Q: What does r²SCAN give for Ga₂Zn₅Ba₅ [C2/m, no. 12]?
A: The total magnetic moment per formula unit is 0.69 μB.

Q: What does r2SCAN+rVV10 give for Y3SbTe2 [Immm]?
A: The net moment per formula unit is 0.00 μB.

Task: estimate the r²SCAN result for Ta₂O₂N [C222₁, no. 20].
Answer: net moment per formula unit 0.00 μB

Task: estimate the PBEsol result for Be₁₅Ni₈Hf₆ [Fm-3m, no. 225].
Answer: total spin moment 0.00 μB per formula unit

Q: What does PBE+U give for VAg₂LiO₄ [Pmn2₁, no. 31]?
A: The magnetic moment is 0.00 μB/formula unit.

Task: estimate the PBEsol result for Co₂MnWP₂ [Pmn2₁, no. 31] (remark: another spin order may be lower).
Answer: total magnetic moment 3.15 μB per formula unit

Task: estimate the r2SCAN+SOC result for Ru₃Si [Fm-3m, no. 225].
Answer: total spin moment 3.04 μB/formula unit

Q: What does BEEF-vdW give for CoFeTaSi [F-43m, no. 216]?
A: The total magnetic moment is 2.00 μB per formula unit.